Computed values

C18H18Cl2F4N2Pd (space group P-1) / HSE06 / calculated band gap Eg: 3.89 eV
Ag₆AlF₁₂ (space group R3̄, rhombohedral) / HSE06 / calculated band gap Eg: 0.06 eV
LaMg₂Cu₂ (space group I4/mmm, tetragonal) / r²SCAN / calculated band gap Eg: 0.00 eV
Sr₇CaMn₃Ti₅O₂₄ (space group Cm, monoclinic) / HSE06 / calculated band gap Eg: 2.05 eV